Calculated properties

[bond-order (force field)] ZnCd3Te4 (P-43m): energy of mixing from CdTe and ZnTe in the F-43m structure = 10.14 meV/atom